When GdCsO2 (P6_3/mmc) is calculated with r2SCAN meta-GGA, the average QTAIM atomic volume of Cs is 29.1 Å3, the average QTAIM atomic volume of Gd is 15.3 Å3 and the average QTAIM atomic volume of O is 16.0 Å3.
When AgCu4 (P4/nmm) is calculated with r2SCAN meta-GGA, the reflectivity (450 nm) is 63 %, the reflectivity (550 nm) is 68 %, the reflectivity (633 nm) is 76 % and the reflectivity (650 nm) is 79 %.
When NbAg3F8 (C222) is calculated with r2SCAN+rVV10, the average net Bader charge per Ag atom is 0.78 e, the average net Bader charge per Nb atom is 3.14 e and the average net Bader charge per F atom is -0.69 e.
We ran r2SCAN meta-GGA on SrLa2O4 (Fd-3m) and found that its wavenumber of the highest-lying longitudinal polar phonon is 502 cm-1.
We ran DFT (PBEsol) on HfMoN2 (P-6m2) (at 8 GPa) and found that its V/N is 11 Å³/atom.
We ran r2SCAN meta-GGA on CaB2O4-I and found that its average QTAIM atomic volume of Ca is 11.9 Å3, its average QTAIM atomic volume of B is 1.5 Å3 and its average QTAIM atomic volume of O is 15.5 Å3.
We ran r2SCAN with HSE06's shift on amorphous Ti0.71Nb0.29O2.145 (remark: a learned potential made the glass) and found that its theoretical optical band gap (Tauc) is 4.08 eV and its n (λ = 633 nm) is 2.368.
We ran r2SCAN meta-GGA on Ga6Pt8Rh (R-3) and found that its shortest Pt–Ga distance is 2.51 Å and its shortest Rh–Ga distance is 2.57 Å.
We ran rev-vdW-DF2 on PdRb2Cs2Te2Cl2 (Pbam) and found that its crystal density is 4.63 g cm⁻³.
When Y on Th's site in Rb2ThF6 (P-62m) (in the growth that favours it most) is calculated with r2SCAN with HSE06 band edges (remark: further charges may be stable), the formation energy E_f of the defect with charge 0 for a Fermi level at the top of the valence band is 0.28 eV and the formation energy E_f of the defect with charge -1 for a Fermi level at the top of the valence band is 3.22 eV.
When In2V2O7 (Fd-3m) is calculated with HSE06 hybrid DFT, the formation energy per atom is -2.1 eV atom⁻¹.
We ran r2SCAN meta-GGA on AgMg6La2 (C2/m) and found that its formation energy per atom is -0.1 eV atom⁻¹.
We ran r2SCAN+DMFT at 600 K with a fixed double counting, paramagnetic on Au6PdCo (Fm-3m) (double counting: fixed, bands: r2scan, kelvin: 600) and found that its DMFT spectral gap in the paramagnetic state is 0.0 eV, its largest long-time local moment (z component, paramagnetic DMFT) is 1.80 μ_B and its largest equal-time local moment along one axis in DMFT is 1.94 μ_B.
We ran DFT (PBEsol) on ZrNiAuAl (P-3m1) and found that its V/N is 16 Å³/atom.
We ran r2SCAN with HSE06 band edges on spinel Sn3N4 (Fd-3m) and found that its p-type pinning level above the valence band edge is 0.53 eV and its depth of the n-type pinning level below EC is -1.97 eV.
When Sr2Pd3Ge4Si (P-4m2) is calculated with r2SCAN meta-GGA, the number of electrons in occupied 4d states per Pd atom is 9.3, the centre of gravity of the occupied Pd 4d states with respect to the Fermi energy is -3.55 eV, the number of electrons in occupied 4s states per Ge atom is 1.5, the centre of gravity of the occupied Ge 4s states with respect to the Fermi energy is -8.66 eV, the number of electrons in occupied 4p states per Ge atom is 3.0 and the centre of gravity of the occupied Ge 4p states with respect to the Fermi energy is -3.21 eV.